Calculated properties

orthorhombic inverse perovskite Sr₃SiO, neutral vacant O site, O-rich conditions; r2SCAN+rVV10; unrelaxed formation energy 7.30 eV; change of net moment 0.0 μB
ordered Mg₀.₅Zn₀.₅Se [Cm], neutral vacant Mg site, under Mg-rich growth conditions, 2a site at x = 0.25, y = 0, z = 0.74; r2SCAN+rVV10; unrelaxed formation energy 5.52 eV; change of net moment 2 μB
La₂O₂(SO₄) [C2/c], neutral vacant La site, La-rich conditions; r²SCAN; unrelaxed formation energy 15.80 eV; change of net moment 1 μB
Ca₇Ge₂NbN₉ [P2₁/m], neutral vacant Ca site, Wyckoff position 2e at (0.09, 0.25, 0.2), Ca-rich limit; r²SCAN; unrelaxed formation energy 6.72 eV; change of net moment 1.9 μB
Cu₅Sn₂S₇ [C2], neutral vacant Sn site, Sn-rich conditions; r²SCAN; unrelaxed formation energy 3.68 eV
Mg2C [Fm-3m], neutral C vacancy, C-rich; r²SCAN; unrelaxed formation energy 2.80 eV
high-temperature BaGeO₃, neutral vacant Ba site, Ba-rich conditions; r²SCAN; unrelaxed formation energy 11.83 eV; change of net moment 2 μB
NiPtSi2 [P21/m], neutral Ni vacancy, Ni-rich; r²SCAN; unrelaxed formation energy 1.86 eV; change of net moment 0.0 μB
Gd₃ONSe₂ [C2/m], neutral vacant N site, N-rich conditions; r²SCAN; unrelaxed formation energy 4.43 eV
Y₂MgSe₄ [Fd3̄m], neutral vacant Mg site, Mg-rich conditions; r2SCAN+rVV10; unrelaxed formation energy 5.56 eV; change of net moment 0.0 μB
Y3Ni6Al2 [Im-3m], neutral Al vacancy, Al-rich; r²SCAN; unrelaxed formation energy 2.82 eV; change of net moment 0.0 μB
Mg3V2O8 [Cmce], neutral V vacancy, V-rich; r²SCAN; unrelaxed formation energy 17.32 eV; change of net moment 1 μB